Simulation summary

formula & symmetry & method & result \\
\hline
KSrP & Pnma & r2SCAN meta-GGA & unit cell volume (Z = 4) 383.0 Å³ \\
InGa5As6 & Cm & GGA-PBEsol & unit cell volume (Z = 2) 565.8 Å³ \\